| Crystal | Space group | System | Method | Remark | Result |
|---|---|---|---|---|---|
| cubic FeMoV₂ | Fm-3m, cubic | - | r²SCAN | metallic, and in good metals electrons carry most of the heat | K/G 1.62; longitudinal sound velocity 6.20 km s⁻¹; vt 3.61 km s⁻¹; mean sound velocity vm 4.00 km s⁻¹; TD 501 K; minimum lattice thermal conductivity 1.3 W/(m K) |
| Y4PtAu3 | Pmm2 | - | r²SCAN | - | total DOS at the Fermi energy calculated with SOC 0.61 per eV per atom |
| monoclinic Ta₃LaO₉ | C2/m, monoclinic | missing Ta atom (v_Ta), 4i site at (0.42, 0, 0.26), under the growth conditions most favorable for the defect | r²SCAN with HSE06 band edges | further charges may be stable | formation energy (charge +3, Fermi level at VBM) 3.66 eV; formation energy (charge +2, Fermi level at VBM) 4.65 eV; formation energy (charge +1, Fermi level at VBM) 6.17 eV; formation energy (charge 0, Fermi level at VBM) 7.46 eV; formation energy (charge -1, Fermi level at VBM) 8.81 eV; formation energy (charge -2, Fermi level at VBM) 10.96 eV |
| orthorhombic Ir₂S₃ (diiridium trisulfide) | Pbcn, orthorhombic | Cl at the S position (Cl_S), Wyckoff 8d, x = 0.15, y = 0.11, z = 0.39 | r²SCAN with HSE06 band edges | further charges may be stable | transition level ε(+/0) measured from the VBM 1.62 eV; transition level ε(+/0) measured down from the CBM 0.16 eV |
| Co14Al | P42/mnm | - | r²SCAN | - | volume 11.0 Å3/atom |
| Sc3AlN | Cmmm | - | r²SCAN | - | absorption cross section per particle volume (C_abs/V) for a small sphere immersed in water, 400 to 700 nm 14 μm²/μm³; absorption cross section per particle volume (C_abs/V) for a small sphere immersed in water, 700 to 1350 nm 5.3 μm²/μm³ |
| monoclinic Ti₅HfC₃ | C2/m, monoclinic | - | r²SCAN | metallic, and in good metals electrons carry most of the heat | K/G 1.71; longitudinal sound velocity 7.43 km s⁻¹; vt 4.26 km s⁻¹; mean sound velocity vm 4.73 km s⁻¹; TD 588 K; minimum lattice thermal conductivity 1.5 W/(m K) |
| GdRu2B2 | Fddd | (101) surface | r²SCAN | - | surface energy σ 2.03 J/m^2 |